First-principles data

Au1 Cu2 Ga1 S4 in No. 121 by PBEsol => volume of the unit cell 303.6 Å³, number of formula units Z 2